compound	symmetry	method	V/N [Å3/atom]
Ba2MnBr6	P21/c	r2SCAN+U+rVV10	32.1
NiMn5O12	C2/m	r2SCAN+U+rVV10	10.3